First-principles data

formula; symmetry; case; method; remark; result
wurtz-kesterite CZSiS; -; P replacing Si; r²SCAN with HSE06 band edges; -; free-to-bound emission linewidth at 300 K (hole capture in charge state 0) 0.39 eV
ZrSc2O5; Cmcm; temperature: 300; HSE06; -; "HSE06 BTE lattice thermal conductivity κL in the best-conducting direction at 300 K 14.92 W/m·K; average isotopically pure lattice thermal conductivity at 300 K (BTE, HSE06) 13.42 W/m·K; 4-phonon scattering normalised by total scattering for heat-transporting modes at 300 K (phonon Boltzmann equation, HSE06 hybrid DFT) 5.7 %; phonon mean free path at 50% cumulative lattice thermal conductivity at 300 K (BTE, HSE06) 67.6 nm; κL along a at 300 K (HSE06, BTE) 14.01 W/m·K; κph,b (300 K, HSE06 BTE) 11.11 W/m·K"
Sn2Rh7La3; R-3m; -; r2SCAN; -; DOS at EF with SOC 0.99 per eV per atom
HgCdBr3; C2/m; -; r²SCAN+rVV10; -; "hole effective mass at 11° from the normal to the ab plane 0.84 m₀; effective hole mass along a direction 11° from the a axis 2.6 m₀; effective hole mass parallel to b 3.1 m₀"
Sn2AuAs3; Cc; -; r²SCAN+rVV10; -; "first-neighbor distance r(Au–As) 2.49 angstrom; first-neighbor distance r(Sn–As) 2.61 angstrom"
lithium hexahydroxyplatinate (Li2Pt(OH)6); P-3; -; r²SCAN+rVV10; -; "per-axis rms displacement of Li atoms from equilibrium at 0 K 0.089 angstrom; per-axis rms displacement of Pt atoms from equilibrium at 0 K 0.030 angstrom; per-axis rms displacement of O atoms from equilibrium at 0 K 0.061 angstrom; per-axis rms displacement of H atoms from equilibrium at 0 K 0.130 angstrom"
Gd2Cu2GeSn; P-6m2; -; r2SCAN; -; "DOS near EF (about ±0.2 eV) 0.287 states/eV per atom; spin polarization near the Fermi level 57.92 %; Voigt–Reuss–Hill shear modulus 49.57 GPa; Young's modulus (Voigt–Reuss–Hill average) 124.2 GPa; stiffness matrix element C11 179.5 GPa; stiffness matrix element C12 61.27 GPa"
InAu3Ba; Cmcm; -; r2SCAN; -; ρλ along the worst axis 34.8 ×10⁻¹⁶ Ω m²
Co2WGa; P4/mmm; -; r2SCAN; -; magnetic moment per atom 0.0 μB per atom
Cr2PdAg2S6; C2/m; -; r2SCAN; -; "energy above the convex hull 52 meV atom⁻¹; E_coh per atom 3.72 eV per atom; ρ_calc 4.57 g/cm³"
TiSn4S4Se6; P3m1; 1 GPa; r²SCAN+D3(BJ); -; average volume per atom 23 Å^3/atom
DyPo; Fm-3m; -; r²SCAN+rVV10; -; "absolute Raman scattering efficiency of the strongest line 0 ×10⁻⁹ per cm per sr; sum of the scattering efficiencies of all Raman lines 0 ×10⁻⁹ per cm per sr"
spinel magnesium gallium oxide; Fd-3m; holes; r²SCAN + spin-orbit coupling; -; "(S²σ/τ)_max at T = 300 K 45 ×10¹⁰ W/(m K² s); (S²σ/τ)_max at T = 600 K 58 ×10¹⁰ W/(m K² s); (S²σ/τ)_max at T = 900 K 60 ×10¹⁰ W/(m K² s)"
CdAg2SiTe3Se; Cm; -; G₀W₀@r²SCAN; -; "smallest direct quasiparticle gap from G0W0 on top of r2SCAN 1.25 eV; minimum direct gap minus fundamental gap from G0W0 on top of r2SCAN 0.00 eV"
La6IrAg2; P21/c; -; r2SCAN; -; DOS at EF with SOC 1.08 per eV per atom
NiPt2Fe3; C2/m; -; PET-OMat-S (machine-learned potential); -; average volume per atom 13 Å^3/atom
PdNiSc4; F-43m; -; r2SCAN; -; ρ_calc 4.96 g/cm³
Cu2NiSc; I4/mmm; -; r2SCAN; -; "G 35.2 GPa; elastic modulus 97.1 GPa; Poisson ratio 0.38; ρ_calc 7.25 g/cm³; hydrostatic bulk modulus 134 GPa; universal elastic anisotropy (AU) 3.4"
TiCoTlS3; P2_1/m; -; r2SCAN; -; "conduction-band density-of-states effective mass 3.7 m₀; 300 K effective density of conduction-band states NC 1.8e+20 cm^-3; energy distance to the next-lowest conduction band with the same spin orientation 0.04 eV; effective mass of a hole (m*h) 2.7 m₀; mh* (DOS) 3.7 m₀; effective density of states in the valence band at 300 K 1.8e+20 cm^-3"
trigonal MgI2 (0001)/rhombohedral Sr2NI (0001) junction; -; -; r²SCAN+rVV10; -; "W_sep 0.142 J/m2; d_min (film–substrate) 4.10 angstrom; interfacial dipole shift 0.0400 eV"
RuAl2O5; C2/c; -; r²SCAN+U; -; "maximum local moment m_max 1.20 μB; magnetic polarization J 0.00 T; magnetic energy difference ΔE = E_other − EFM (lowest-energy other order) -17 meV per magnetic atom"
ordered MgSe0.25Te0.75; R3m; (0001) biaxial strain, ε = -1.6%; evGW0@r²SCAN; -; calculated direct band gap 3.595 eV
CaNi2O4; C2/m; -; r²SCAN+U; -; "effective density of states in the valence band at 300 K 6.6e+19 cm^-3; energy separation to the next valence band of the same spin 0.23 eV; energy separation between the spin-up and spin-down valence-band maxima 0.88 eV"
vertical SnSe2/ZrNBr heterostructure of monolayers; -; -; r²SCAN+rVV10; -; "E_bind 12.71 meV/Å²; interlayer separation 3.547 angstrom; dipole-induced potential step at the interface 0.048 eV"
CaCuAs; P63/mmc; at 300 K; r2SCAN; -; "frequency ω at which the normalized cumulative κL reaches 50% 72 cm-1; frequency ω at which the normalized cumulative κL reaches 90% 137 cm-1"
Zn3In2Se6; R3; In on Zn's site; r²SCAN+rVV10 with HSE06 band edges; -; "donor level (+/0) above Ev 1.86 eV; donor ionization energy (+/0) 0.02 eV"
MnP-type zirconium monotelluride; Pnma; -; AM05; doubtful: it includes the strain energy of another functional's geometry; formation energy -0.9 eV per atom
CH4LiO3P; P2_1/c; -; r²SCAN+rVV10; -; "average on-site harmonic force constant for lithium 82 N/m; average on-site harmonic force constant for hydrogen 219 N/m; average on-site harmonic force constant for carbon 777 N/m; average on-site harmonic force constant for phosphorus 987 N/m; average on-site harmonic force constant for oxygen 387 N/m"
InCdAgS3; Cm; -; PET-OMat-S (machine-learned potential); -; average volume per atom 26 Å^3/atom
bismuth orthophosphate (BiPO4); P2_1/m; evaluated at temperature T = 600 K; r2SCAN; -; "κph 1.7 W/m·K; phonon thermal conductivity of the isotopically pure crystal 1.8 W/m·K; κ_lat (grain size 100 nm) 1.6 W/m·K; phonon thermal diffusivity Dph 0.65 mm²/s; constant-volume heat capacity 2.68 MJ/(m³ K); heat-capacity-weighted phonon–phonon linewidth in per cent of frequency 7.4"
Sn4Mn6ScGe2; P6/mmm; -; r2SCAN; -; average volume per atom 17 Å^3/atom
BiInCa2As; P2_1/m; -; r²SCAN+rVV10; -; second-order elastic constant C46 0.0 GPa